Simulation summary

r2SCAN+rVV10 gives Bi3ScSe6 (P21/m) a mean electron effective mass of 0.50 m_e.
DFT-r2SCAN gives BiCu3Se4 (I-42m) a superconducting temperature at other mu star (0.10) of 0.38 K and a superconducting temperature at other mu star (0.16) of 0.00 K.
r2SCAN+U shifted to the HSE06 gap predicts that TlAg2CoF8 (P2/m) has a refractive index at 589 nm (at 44° from c) of 1.79, a refractive index at 589 nm (along b) of 1.99 and a refractive index at 589 nm (at 45° from a) of 2.79.
r2SCAN and r2SCAN+rVV10 gives MoO3 (Pc) (remark: signs depend on the cell's orientation) a Pockels coefficient (r31) of -8.96 pm/V, a Pockels coefficient (r21) of -7.16 pm/V, a Pockels coefficient (r11) of -6.49 pm/V and a Pockels coefficient (r51) of 5.36 pm/V.
DFT-PBEsol predicts that TaAlN (P4/nmm) has a formation energy of -0.68 eV/atom.
DFT-PBEsol gives Ti2Hf2CN3 (Imm2) a phonon-limited resistivity at 300 K of 18.4 μΩ cm.
DFT-r2SCAN gives Ag2ZnSiSSe3 (Cm) (Cm order with 67% unlike pairs) a calculated band gap of 0.95 eV.
DFT-r2SCAN gives Li2HoIO6 (R-3) a distance to the next valence band of 0.00 eV.
DFT-r2SCAN predicts that Sr2RuGa2 (C2/m) has a plasma frequency of 2.60 eV, a rms Fermi velocity of 3.21 ×10⁵ m/s, a resistivity times mean free path of 25.2 ×10⁻¹⁶ Ω m², a lowest plasma frequency of 1.63 eV, a highest plasma frequency of 3.54 eV and a resistivity times mean free path along best axis of 13.7 ×10⁻¹⁶ Ω m².
r2SCAN+U predicts that CoIrO4 (Cmmm) has an elastic constant (C44) of 83.8 GPa, an elastic constant (C55) of 101 GPa and an elastic constant (C66) of 28.5 GPa.
DFT-r2SCAN predicts that Li2BeGeSe4 (I-4) has a calculated least direct gap of 2.70 eV.
DFT-r2SCAN gives MgNi2Ge2 (I4/mmm) a colour CIELAB (L*) of 78, a colour CIELAB (a*) of 7, a colour CIELAB (b*) of 16 and a colour CIELAB (C*) of 18.
DFT-r2SCAN predicts that Ti3IrN (Pm-3m) has a bulk modulus of 226 GPa.
DFT-r2SCAN gives Ti2AgAu (Pmma) a states at the Fermi level of 0.52 per eV per atom.
DFT-r2SCAN gives MgZnGa5 (P4/mmm) an interband ε2 (3 eV) of 8.6 and an interband ε2 (5 eV) of 2.0.
DFT-PBEsol gives ScGaAu2O6 (P2/m) a lowest optical phonon at the zone centre (negative if imaginary) of 48.04 cm⁻¹.
r2SCAN+U predicts that KMnPaO5 (C2/c) has a site moments (Mn) of 2.45 μB and a site moments (Pa) of 0.05 μB.
DFT-r2SCAN predicts that Zn2OF2 (Ibam) has a calculated least direct gap of 2.10 eV.
DFT-r2SCAN gives Cu3Al (I4/mmm) an absorption of a small sphere in water (400 to 700 nm) of 23 μm²/μm³ and an absorption of a small sphere in water (700 to 1350 nm) of 1.2 μm²/μm³.
r2SCAN+rVV10 with HSE06 band edges gives the LaScO3(001) [Pnma]/CuInSe2(110) [I-42d] heterointerface a valence offset (film less substrate) of -2.18 eV and a conduction offset (film less substrate) of 2.92 eV.
DFT-r2SCAN gives Ba2VN3 (Cmce) an electron Frohlich coupling of 1.92, an electron polaron binding of 85 meV, an electron polaron mass of 1.1 m_e, a hole Frohlich coupling of 2.64, a hole polaron binding of 118 meV and a hole polaron mass of 2.8 m_e.
r2SCAN+rVV10 predicts that the AlP(110) [F-43m]/GeSb2Te4(0001) [R-3m] interface has a work of separation of 0.300 J/m², a shortest distance across of 3.02 Å and an interface dipole of 0.670 eV.
r2SCAN+U gives SrAgCoF6 (P42nm) an energy above hull of 59 meV/atom and a density of 4.38 g/cm³.
DD-RSH-CAM gives Nb_i in columbite MgNb2O6 a transition level above valence band (+5/+4) of 3.41 eV, a transition level below conduction band (+5/+4) of 3.12 eV, a transition level above valence band (+3/+2) of 3.95 eV and a transition level below conduction band (+3/+2) of 2.58 eV.
DFT-r2SCAN gives CaY3Rh4 (P4/mmm) an elastic constant (C11) of 158 GPa, an elastic constant (C12) of 83.1 GPa, an elastic constant (C13) of 77.3 GPa, an elastic constant (C33) of 160 GPa, an elastic constant (C44) of 37.3 GPa and an elastic constant (C66) of 43.2 GPa.
DFT-r2SCAN gives NiPd6Ga2 (Fmmm) an elastic constant (C44) of 75.7 GPa, an elastic constant (C55) of 50.1 GPa and an elastic constant (C66) of 90.2 GPa.
r2SCAN+rVV10 predicts that In2AlAs3 (I-4m2) has a volume of 26.2 Å³/atom.
DFT-r2SCAN gives ScHf4NbSi4 (P4/m) a volume of 17.7 Å³/atom.
CCSD(T) embedded in RPA+ predicts that interstitial N (N_i) diffusion in zinc-blende GaAs (q = -1) (remark: The program warned of gap_may_close; The region's orbitals weren't clearly set apart from the rest in both structures, so the two regions may not be alike) has a migration barrier (in all three dimensions) of 1.65 eV.
DFT-r2SCAN gives Sr3Ca4Ag4 (Immm) a unscreened plasma energy of free electrons of 3.37 eV, a lowest plasmon of 4.18 eV, a width of clear window above plasmon of 0.00 eV, a plasmonic quality −ε1/ε2 at 633 nm of 1.8, a sunlight absorbed by an opaque piece of 29 % and a daylight through a 10 nm film of 56 %.
DFT-r2SCAN predicts that AlB (R3m) has a formation energy of 0.05 eV/atom.
DFT-r2SCAN gives Pu2Ir3Zn (R-3m) a field gradient Vzz (Zn) of -6.27 ×10²¹ V/m², a field gradient's asymmetry (Zn) of 0.01, a quadrupole coupling size (Zn) of 18.5 MHz and a highest NQR line (Zn) of 5.54 MHz.